BaLa2InN (space group P4/mmm) was studied in MS-B86bl, where its conventional cell volume equals 146.6 Å³ and its number of atoms in the cell equals 5.